Within r²SCAN+rVV10, CeU2Se6 (C2/m) is found to have an E_coh per atom of 5.18 eV atom⁻¹, a total DOS at the Fermi energy of 0.66 per eV per atom, a band value of the electronic specific heat coefficient of 14.04 mJ/(mol K²), a density ρ of 6.46 g/cc and a ΔE_f with SOC of -1.577 eV atom⁻¹.